First-principles data

| Compound | Space group | Case | Functional | Remark | Result | observed |
|---|---|---|---|---|---|---|
| triclinic SnMoO₃F₂ | P1, triclinic | gap: G0W0, wavelength: 589, thickness: 500 | G0W0 from r2SCAN | - | calculated band gap by G0W0 to which the spectrum is moved 4.25 eV | - |
| tetragonal ThInPo | I4/mmm, tetragonal | - | r2SCAN | - | energy above competing phases 12 meV/atom; states at Fermi level 0.57 per eV per atom | - |
| tetragonal WS₃ | P4/nmm, tetragonal | at 2 GPa | LDA | - | volume 26 Å³ per atom | - |
| hexagonal ThHg₂ | P6/mmm, hexagonal | - | r2SCAN | - | density 13.96 g/cm³; energy above competing phases 30 meV/atom; states at Fermi level 0.65 per eV per atom | - |
| Ti2Si3C5 | P3m1 | Sc substituting for Ti (site 1 of 2), 1 in 6 | PET-OMat-S (machine-learned potential) | - | substitution energy 1.2 eV | - |
| LiH | Fm-3m | - | PBEsol | - | static permittivity 14 | static permittivity 13.2 (298 K, lithium-6 isotope) |
| LiBaBr3 | Cmcm | - | HSE06 | - | calculated band gap 5.1 eV | - |
| monoclinic NaNbB₂O₆ | Cc, monoclinic | - | r2SCAN+rVV10 | without LO-TO splitting | top optical phonon 1407 cm⁻¹ | - |
| cubic Cs₂AgWCl₆ | Fm-3m, cubic | - | r2SCAN+rVV10 | - | calculated least direct gap 1.49 eV | - |
| glaserite-type K₃ScV₂O₈ | - | - | r2SCAN, of the electrons alone, at long wavelengths | - | refractive index 1.833; birefringence 0.029 | - |
| tetragonal ordered CdS₀.₅Te₀.₅ | P-4m2, tetragonal | (001) in-plane biaxial strain of +0.75% | PET-OMat-S (machine-learned potential) | - | energy relative to the unstrained cell 0.491 meV/atom; mean in-plane stress, positive in tension 0.338 GPa | - |
| AlB2-type VB2 | P6/mmm | +1.5% uniaxial strain along [11-20], other dimensions held | PET-OMAD-S (machine-learned potential) | - | energy relative to the unstrained cell 3.559 meV/atom; uniaxial stress, positive in tension 9.605 GPa | - |
| orthorhombic La₂CoO₄ | Ibam, orthorhombic | - | r2SCAN+U | - | density 4.89 g/cm³ | - |
| cubic Al | Fm-3m, cubic | - | PBEsol | - | bulk modulus 83 GPa | bulk modulus 76 GPa (fcc) |
| Pb2SSe | P3m1 | - | PBEsol | - | shear modulus (Hill average) 22.97 GPa; Young's modulus (Hill average) 57.54 GPa; elastic constant C11 64.38 GPa; elastic constant C12 31.06 GPa; elastic constant C13 25.72 GPa; elastic constant C33 56.72 GPa | - |
| hexagonal ScZr₃ | P6₃/mmc, hexagonal | - | r2SCAN | - | density 5.61 g/cm³; cohesive energy 5.28 eV/atom; states at Fermi level 0.70 per eV per atom | - |